According to r²SCAN, Ti5NbC4 (C2/m) has a formation energy of -0.8 eV per atom. At the r2SCAN+rVV10 level, K2 P2 S6 Tl2 (C2/m) shows a formation energy of -0.8 eV per atom. According to r²SCAN, Li2Hg8In3 intermetallic (Cmmm) has a formation energy of -0.1 eV per atom. According to HSE, the cesium potassium telluride CsKTe (P4/nmm) has a formation energy of -1.1 eV per atom.